Computed values

Calculations on RuCuZnAl [Pmmm] with DFT (r2SCAN) yield an ε2 at 0.5 eV excluding the intraband (Drude) term of 23, an ε2 at 0.75 eV excluding the intraband (Drude) term of 23, an ε2 at 1 eV excluding the intraband (Drude) term of 23, an ε2 at 1.25 eV excluding the intraband (Drude) term of 23, an ε2 at 1.5 eV excluding the intraband (Drude) term of 16 and an ε2 at 2 eV excluding the intraband (Drude) term of 11.

With DFT (r2SCAN), we obtain for Al₄IrPdSc₂ [Amm2] an ε2 at 0.5 eV excluding the intraband (Drude) term of 51, an ε2 at 0.75 eV excluding the intraband (Drude) term of 35, an ε2 at 1 eV excluding the intraband (Drude) term of 30, an ε2 at 1.25 eV excluding the intraband (Drude) term of 25, an ε2 at 1.5 eV excluding the intraband (Drude) term of 26 and an ε2 at 2 eV excluding the intraband (Drude) term of 17.

Calculations on B₄TaTi [P6/mmm] with DFT (r2SCAN) yield an ε2 at 3 eV excluding the intraband (Drude) term of 13 and an ε2 at 5 eV excluding the intraband (Drude) term of 8.5.

Calculations on OPdSc₃ [I4/mcm] with DFT (r2SCAN) yield an ε2 at 0.5 eV excluding the intraband (Drude) term of 38, an ε2 at 0.75 eV excluding the intraband (Drude) term of 17, an ε2 at 1 eV excluding the intraband (Drude) term of 19, an ε2 at 1.25 eV excluding the intraband (Drude) term of 17, an ε2 at 1.5 eV excluding the intraband (Drude) term of 13 and an ε2 at 2 eV excluding the intraband (Drude) term of 12.

With DFT (r2SCAN), we obtain for FeIrTaTi [F-43m] an ε2 at 0.5 eV excluding the intraband (Drude) term of 61, an ε2 at 0.75 eV excluding the intraband (Drude) term of 30, an ε2 at 1 eV excluding the intraband (Drude) term of 42, an ε2 at 1.25 eV excluding the intraband (Drude) term of 39, an ε2 at 1.5 eV excluding the intraband (Drude) term of 32 and an ε2 at 2 eV excluding the intraband (Drude) term of 23.

With DFT (r2SCAN), we obtain for Ga₄GeMg₅ [P4/mmm] an ε2 at 3 eV excluding the intraband (Drude) term of 13 and an ε2 at 5 eV excluding the intraband (Drude) term of 3.3.

Calculations on Nb₂TaTi₆ [Ibam] with DFT (r2SCAN) yield an ε2 at 0.5 eV excluding the intraband (Drude) term of 77, an ε2 at 0.75 eV excluding the intraband (Drude) term of 53, an ε2 at 1 eV excluding the intraband (Drude) term of 45, an ε2 at 1.25 eV excluding the intraband (Drude) term of 40, an ε2 at 1.5 eV excluding the intraband (Drude) term of 35 and an ε2 at 2 eV excluding the intraband (Drude) term of 32.

Calculations on HfInRh₂ [Fm-3m] with DFT (r2SCAN) yield an ε2 at 3 eV excluding the intraband (Drude) term of 15 and an ε2 at 5 eV excluding the intraband (Drude) term of 14.